DFT results

According to r²SCAN, LiTbMgWN4 [Pc] has a maximum electromechanical coupling coefficient k_t² of 33.3 %, an e_33,max of 2.10 C m⁻², a max. clamped-film piezoelectric constant e31,f of 4.59 C m⁻², a highest longitudinal piezoelectric g constant of 355.3 mV m/N, a maximum piezoelectric energy-harvesting FOM (e31,f)²/(ε_0ε_r) of 69.8 GPa and a hydrostatic piezoelectric coefficient d_h of 52.1 pC/N.